DFT results

Formula & Space group & Method & Result \\
\hline
ordered Mg$_{0.4}$Hg$_{0.2}$Zn$_{0.4}$Se & I-4m2 & HSE06 & calculated minimum direct band gap 1.92 eV \\
K2B4O7 & P-1 & AM05 & calculated minimum direct band gap 5.07 eV \\
C$_{10}$H$_6$O$_4$ & Fdd2 & r2SCAN+rVV10 & calculated minimum direct band gap 2.32 eV \\
MgFe(CO3)2 & P-1 & r2SCAN+U & calculated minimum direct band gap 3.35 eV \\
Cs3TlF6 & I4/mmm & HSE06 & calculated minimum direct band gap 5.91 eV; calculated E$_{gap}$ with SO coupling 5.10 eV; calculated SOC-corrected minimum direct gap 5.88 eV \\
Ba1 K2 O7 Pa2 & I4/mmm & HSE06 & calculated minimum direct band gap 5.03 eV; calculated E$_{gap}$ with SO coupling 4.56 eV; calculated SOC-corrected minimum direct gap 4.56 eV \\
Ga2 Ge1 Te1 & I-42d & r2SCANh & calculated minimum direct band gap 1.18 eV; calculated E$_{gap}$ with SO coupling 1.00 eV; crystallographic density D$_x$ 5.35 g/cm^3; E$_{compound}$ − E$_{competing}$ phases -23 meV/atom \\
O9 Te4 & R-3 & HSE06 & calculated minimum direct band gap 3.76 eV \\
LiCuMgS2 & Pccm & HSE06 & calculated minimum direct band gap 3.44 eV; calculated E$_{gap}$ with SO coupling 3.18 eV \\
Cu2 O3 Si1 & Cmc2$_1$ & HSE06 & calculated minimum direct band gap 3.21 eV; calculated E$_{gap}$ with SO coupling 2.96 eV \\
Na2BaInF8 & P2/m & HSE06 & calculated minimum direct band gap 2.77 eV \\
Al1 As1 Ga2 Se3 & Cm & HSE06 & calculated minimum direct band gap 1.39 eV \\